Calculated properties

formula, space group, theory, result
ZnAu7, P2/m, PBEsol, cell volume V (Z = 1) 133.3 Å³; volume per atom 16.66 Å³
LiRb2AsF6, Fm-3m, PBEsol, cell volume V 583.6 Å³; number of formula units Z 4; volume per atom 14.59 Å³
Cr, Im-3m, r2SCAN, cell volume V 22.43 Å³; number of atoms in the cell 2
AlB5N6, P-62m, PBE+D3(BJ), cell volume V (Z = 1) 114.4 Å³